Computed values

MgTaV2O6 (P1) | r2SCAN+U | bulk modulus: 189 GPa
Co2AlSi2 (P-3m1) | r2SCAN | bulk modulus: 197 GPa
Ca2Fe2N3 (C2/m) | r2SCAN | bulk modulus: 114 GPa
La2Cu2Sn (Cmmm) | r2SCAN | bulk modulus: 64 GPa
PbAlO(BO3) (Pnma) | PBE0 | bulk modulus: 83 GPa
Li2LaCu3Ru2O12 (Pn-3) | r2SCAN+U | bulk modulus: 135 GPa
Ba2Nd2Cd2H (I4/mmm) | r2SCAN+rVV10 | bulk modulus: 30 GPa
CaGeF4 (Amm2) | r2SCAN | bulk modulus: 67 GPa
TiNiIn (P6_3/mmc) | r2SCAN | bulk modulus: 138 GPa
Pt7Ge (Fm-3m) | r2SCAN | bulk modulus: 250 GPa
LiFeSi2O6 (C2/c) | r2SCAN+U | bulk modulus: 120 GPa
SnAs (tin arsenide) (Pnnm) | r2SCAN+rVV10 | bulk modulus: 35 GPa